First-principles data

| Formula | Space group | Functional | Ratio of bulk modulus to shear modulus | v<sub>l</sub> [km s⁻¹] | v<sub>t</sub> [km s⁻¹] | Mean acoustic wave velocity [km s⁻¹] | T<sub>Debye</sub> [K] | κ<sub>ph</sub>,min [W/(m K)] |
|---|---|---|---|---|---|---|---|---|
| H<sub>8</sub>Mo<sub>4</sub>N<sub>2</sub>O<sub>13</sub> | P-1, No. 2 | r²SCAN+rVV10 | 2.17 | 3.98 | 2.13 | 2.37 | 321 | 0.94 |